Calculated properties

TiSnSe2 (R-3m) / r²SCAN / magnetization M: 0.0 Bohr magnetons per atom
BaPdMoO6 (P312) / r2SCAN shifted to the HSE06 gap / n(0): 2.33 / ε$_{∞}$: 5.42 / index of refraction at 589 nm: 2.49 / birefringence Δn at long wavelengths: 0.266 / refractive-index anisotropy at 589 nm: 0.335 / Abbe number: 9.6
Pnma TiSi(001) on F-43m ZnS(110) / r2SCAN+rVV10 / shortest film–substrate distance: 2.21 Å / interfacial dipole: -0.72 eV
Sr2ZnAl7 (P-4m2) / r²SCAN / real part ε$_{1}$ of the complex permittivity for 633 nm light: 5.5 / optical dielectric constant (imaginary part, 633 nm): 33
film of hexagonal Ti$_{2}$AlC(0001) on tetragonal MoO$_{2}$(101) / r2SCAN+rVV10 / work of interfacial separation: 4.14 J/m^2 / shortest film–substrate distance: 1.93 Å
Ag6 F12 Hf1 (R$\bar{3}$) / r²SCAN / density of states at the Fermi level: 0.46 per eV per atom
Cu6 Ta1 Ti2 (P6/mmm) / EAM (force field) / B$_{0}$: 120 GPa
Mg2PtSi (P63/mmc) / r2SCAN, with independent particles / imaginary part of the film's refractive index at 193 nm: 1.79 / n$_{film}$(193 nm): 1.33 / film thickness required to reach an optical density of 3 at 193 nm: 62 nm